{"formula": "SnSiSb2", "sg": "R3m", "xc": "DFT-LDA", "conventional cell volume (hexagonal axes) [Å³]": 400.4, "number of formula units Z": 3, "volume per atom [Å³]": 33.37}
{"formula": "Y3O2", "sg": "R-3m", "xc": "r2SCAN meta-GGA", "conventional cell volume (hexagonal axes) [Å³]": 269.7, "number of atoms in the cell": 15}
{"formula": "BaIrGe2As", "sg": "I4mm", "xc": "r2SCAN meta-GGA", "conventional cell volume [Å³]": 214.3, "number of atoms in the cell": 10}
{"formula": "KGaGeSe4", "sg": "I-4", "xc": "optB88-vdW", "conventional cell volume [Å³]": 416.7, "number of atoms in the cell": 14, "volume per atom [Å³]": 29.76}
{"formula": "MoPdGeSi", "sg": "Pmn2_1", "xc": "r2SCAN meta-GGA", "conventional cell volume (Z = 2) [Å³]": 121.8, "volume per atom [Å³]": 15.22}
{"formula": "D022 VAl3", "xc": "GGA-PBE", "conventional cell volume (Z = 2) [Å³]": 118.0, "volume per atom [Å³]": 14.75}
{"formula": "BaO4", "sg": "C2/c", "xc": "r2SCAN meta-GGA", "conventional cell volume [Å³]": 280.8, "number of formula units Z": 4}
{"formula": "Sr3In8Sn3", "sg": "Immm", "xc": "r2SCAN+rVV10", "conventional cell volume [Å³]": 795.8, "number of atoms in the cell": 28}
{"formula": "Tl2BaPtO4", "sg": "I-4m2", "xc": "MACE-MPA-0 (machine-learned potential)", "conventional cell volume (16 atoms) [Å³]": 303.0}
{"formula": "K2GaH5", "sg": "P4/mmm", "xc": "DFT-LDA", "conventional cell volume [Å³]": 111.9, "number of atoms in the cell": 8, "volume per atom [Å³]": 13.99}
{"formula": "BaPdO3", "sg": "P6_3mc", "xc": "LAK", "conventional cell volume (Z = 2) [Å³]": 156.7}
{"formula": "ordered Hf0.5Ti0.5Ge", "sg": "Cmmm", "xc": "DFT-LDA", "conventional cell volume [Å³]": 131.3, "number of atoms in the cell": 8}
{"formula": "Ba2V5As5", "sg": "I4/m", "xc": "GGA-PBEsol", "conventional cell volume (48 atoms) [Å³]": 1009, "volume per atom [Å³]": 21.03}
{"formula": "Sc2Mo", "sg": "P4/nmm", "xc": "r2SCAN meta-GGA", "conventional cell volume (6 atoms) [Å³]": 128.2}
{"formula": "Na2VNbO6", "sg": "Fm-3m", "xc": "GGA-PBEsol", "conventional cell volume (40 atoms) [Å³]": 448.7}
{"formula": "Nb3Ag", "sg": "Fm-3m", "xc": "PET-OMAD-S (machine-learned potential)", "conventional cell volume [Å³]": 276.3, "number of formula units Z": 4}
{"formula": "Ti6Sb2N", "sg": "P-3m1", "xc": "r2SCAN meta-GGA", "conventional cell volume (9 atoms) [Å³]": 143.8}
{"formula": "Sn2O(PO4)2", "sg": "Pnma", "xc": "r2SCAN meta-GGA", "conventional cell volume (Z = 4) [Å³]": 740.0}
{"formula": "K3YNb2O8", "sg": "P-3m1", "xc": "r2SCAN meta-GGA", "conventional cell volume [Å³]": 245.1, "number of formula units Z": 1, "volume per atom [Å³]": 17.51}
{"formula": "Ca5Ga4Pb", "sg": "P4/mmm", "xc": "r2SCAN+rVV10", "conventional cell volume (10 atoms) [Å³]": 249.9}
{"formula": "NbOBr2", "sg": "C2", "xc": "MACE-MPA-0+D3(BJ) (machine-learned potential)", "conventional cell volume [Å³]": 364.2, "number of formula units Z": 4}
{"formula": "TiW2MoS8", "sg": "P3m1", "xc": "PBE+D3(BJ)", "conventional cell volume (Z = 1) [Å³]": 210.4}
{"formula": "TiS", "sg": "P6_3/mmc", "xc": "MS-PBEl", "conventional cell volume [Å³]": 59.45, "number of formula units Z": 2}
{"formula": "AgScS2", "sg": "P3m1", "xc": "r2SCAN-L", "conventional cell volume [Å³]": 83.61, "number of atoms in the cell": 4, "volume per atom [Å³]": 20.90}